Computed values

CoPt [I4_1/amd] by r2SCAN => size of the spin moment per cobalt atom with spin-orbit interaction included 2.13 μ_B, size of the spin moment per platinum atom with spin-orbit interaction included 0.40 μ_B, total spin magnetization with SOC 2.38 μB per formula unit
FrFe2S3 [Cmcm] by r²SCAN+rVV10 => size of the spin moment per iron atom with spin-orbit interaction included 3.09 μ_B
Ca2NpO4 [Pbam] by r2SCAN => size of the spin moment per neptunium atom with spin-orbit interaction included 2.41 μ_B
Ta4Fe3 [P6/mmm] by r2SCAN => size of the spin moment per tantalum atom with spin-orbit interaction included 0.19 μ_B, size of the spin moment per iron atom with spin-orbit interaction included 2.08 μ_B, total spin magnetization with SOC 4.68 μB per formula unit
La2FePtSi4 [Amm2] by r2SCAN => size of the spin moment per iron atom with spin-orbit interaction included 2.32 μ_B
TiH2I3 [P6_3/mmc] by r²SCAN+U+rVV10 => size of the spin moment per titanium atom with spin-orbit interaction included 0.90 μ_B
KBaUS4 [I4mm] by r²SCAN+rVV10 => size of the spin moment per uranium atom with spin-orbit interaction included 1.05 μ_B
RbNp2F11 [Ibam] by r²SCAN+U => size of the spin moment per neptunium atom with spin-orbit interaction included 1.64 μ_B
Hg2ReF6 [Cmmm] by r²SCAN+rVV10 => size of the spin moment per rhenium atom with spin-orbit interaction included 0.88 μ_B
RbRhPuS3 [P2_1/m] by r²SCAN+rVV10 => size of the spin moment per rhodium atom with spin-orbit interaction included 0.27 μ_B, size of the spin moment per plutonium atom with spin-orbit interaction included 4.15 μ_B
Tl2MnBr4Cl2 [I4/mmm] by r²SCAN+U+rVV10 => size of the spin moment per manganese atom with spin-orbit interaction included 3.32 μ_B
Fr2CrAs2 [Ibam] by r²SCAN+rVV10 => size of the spin moment per chromium atom with spin-orbit interaction included 2.66 μ_B, size of the spin moment per arsenic atom with spin-orbit interaction included 0.23 μ_B, total spin magnetization with SOC 2.01 μB per formula unit